DFT results

In2Te5 (I4/m)
functional: r2SCAN+rVV10
compression modulus: 22 GPa

skutterudite RhSb3
functional: GGA-PBEsol
compression modulus: 101 GPa
experimental value: bulk modulus = 95 GPa (skutterudite)

cubic Mg4SnSiO8 (F-43m)
functional: rigid-ion Morse (force field)
compression modulus: 149 GPa

orthorhombic BaMgZnS3 (Pmn21)
functional: r²SCAN
compression modulus: 49 GPa

triclinic SrCaCr(PO4)2 (P-1)
functional: r2SCAN+U
compression modulus: 77 GPa

orthorhombic Ga4Al5 (Cmmm)
functional: r²SCAN
compression modulus: 74 GPa

tetragonal Li6ZnO4 (P42/nmc)
functional: r²SCAN
compression modulus: 95 GPa

tetragonal Ta2Ga (I4/mmm), at the lattice parameters of Ta2Cd
functional: SOGGA
compression modulus: 112 GPa

monoclinic KMo3O6(PO4)2 (P21/m)
functional: r2SCAN+U
compression modulus: 44 GPa

tetragonal Cu2MgSiS4 (I-42m)
functional: r2SCAN+rVV10
compression modulus: 84 GPa

cubic Ti6PtIn (Pm-3)
functional: HSE
compression modulus: 146 GPa

tetragonal FePb4 (P4/mcc)
functional: GGA-PBEsol
compression modulus: 38 GPa

rhombohedral LiNa2BiBr6 (R3)
functional: GGA-PBEsol
compression modulus: 11 GPa

hexagonal YRh3Al2 (P6/mmm)
functional: HSE
compression modulus: 157 GPa

rhombohedral Gd6WO12 (R-3)
functional: r2SCAN+rVV10
compression modulus: 155 GPa

Al5SnAs3Te (Cm)
functional: r²SCAN
compression modulus: 61 GPa

trigonal AlCrWO6 (P-31c)
functional: r2SCAN+U
compression modulus: 212 GPa

monoclinic AgZnGaSe3 (Cm)
functional: PET-MAD-S 1.6 (machine-learned potential)
compression modulus: 55 GPa

CaPd3P2 (C2/m)
functional: r²SCAN
compression modulus: 121 GPa

Na2Mo2O7 (Cmce)
functional: r²SCAN
compression modulus: 51 GPa

orthorhombic ThP2 (Pnma)
functional: r²SCAN
compression modulus: 103 GPa

orthorhombic La2Au3Ge (Pmm2)
functional: r²SCAN
compression modulus: 84 GPa

monoclinic Cs7Fe4F15 (P21/c)
functional: r2SCAN+U
compression modulus: 33 GPa

trigonal RhNiCu (P3m1)
functional: GGA-PBEsol
compression modulus: 220 GPa

hexagonal SrNb3O6 (P-6)
functional: r²SCAN
compression modulus: 107 GPa

rhombohedral Ta7Au6 (R-3m)
functional: PET-OMAD-S (machine-learned potential)
compression modulus: 214 GPa

Ac2Pd6Si (P-3m1)
functional: r²SCAN
compression modulus: 109 GPa

tetragonal La2Ir3ZnGa4 (P-4m2)
functional: r²SCAN
compression modulus: 125 GPa

Mn3Al2Ge3O12 garnet
functional: r2SCAN+U
compression modulus: 158 GPa

rhombohedral Sc4Ag2InAl (R-3m)
functional: GGA-PBEsol
compression modulus: 85 GPa

orthorhombic NbVAl (Imma)
functional: r²SCAN
compression modulus: 153 GPa

monoclinic MnIn2Zr2S6 (C2/m)
functional: r²SCAN
compression modulus: 38 GPa